Simulation summary

orthorhombic intermetallic VRu2Rh8Ir [Pmm2, No. 25] was studied in r2SCAN, where its cell volume equals 163.4 Å³, its number of formula units Z equals 1 and its volume per atom equals 13.62 Å³.
tetragonal intermetallic Zr3Pt2 [P42/mnm, No. 136] was studied in r2SCAN, where its cell volume (Z = 4) equals 395.6 Å³ and its volume per atom equals 19.78 Å³.
Within PBEsol, trigonal magnesium manganese mercury telluride (Mg3Mn2HgTe6) [P3m1, No. 156] (remark: not the ground state) is found to have a cell volume of 390.4 Å³ and a number of formula units Z of 1.
Within GAM, hexagonal indium gallium scandium phosphide (InGaScP3) [P63mc, No. 186] is found to have a cell volume (12 atoms) of 294.0 Å³.
Within r2SCAN, monoclinic intermetallic La7Rh4Pt [Cm, No. 8] is found to have a cell volume (Z = 2) of 676.3 Å³ and a volume per atom of 28.18 Å³.
hexagonal tin niobium selenide (SnNbSe4) [P63/mmc, No. 194] was studied in r2SCAN+rVV10, where its cell volume equals 318.4 Å³ and its number of atoms in the cell equals 12.
Within PET-OMat-S+D3(BJ) (machine-learned potential), trigonal Ca2Hg6S5Se3 [P3m1, No. 156] is found to have a cell volume (16 atoms) of 453.3 Å³.
Within MACE-MPA-0 (machine-learned potential), trigonal Al2B2P3As [P3m1, No. 156] is found to have a cell volume of 131.3 Å³, a number of formula units Z of 1 and a volume per atom of 16.41 Å³.